First-principles data

| Compound | Space group | Case | Functional | Result |
|---|---|---|---|---|
| BaMgTe₂ | Pnma | element: Te | PBEsol, harmonic | lowest optical phonon at Γ (negative if imaginary) by PBEsol 32 cm⁻¹; highest phonon at Γ without the LO shift by PBEsol 272 cm⁻¹; lowest phonon among the waves that double the cell (negative if imaginary) by PBEsol 20 cm⁻¹; most imaginary phonon (negative, or 0 if there is none) by PBEsol 0 cm⁻¹; top of the phonon spectrum by PBEsol 279 cm⁻¹; mean phonon frequency by PBEsol 108 cm⁻¹ |
| film of orthorhombic Ru₅Si₃(010) on tetragonal Si₃Ge(112) [diamond structure (110)] | - | - | r2SCAN+rVV10 | shortest distance across 2.24 Å; interface dipole -0.314 eV |